DFT results

Crystal  Symmetry  System  Method  Seebeck coefficient at 900 K (doping 1e+18 per cm³) [μV/K]  Seebeck coefficient at 900 K (doping 1e+19 per cm³) [μV/K]  Seebeck coefficient at 900 K (doping 1e+20 per cm³) [μV/K]  Seebeck coefficient at 900 K (doping 1e+21 per cm³) [μV/K]
TiY4O4Se4  C2/m, No. 12  electrons  HSE06 + SOC  -623  -453  -254  -42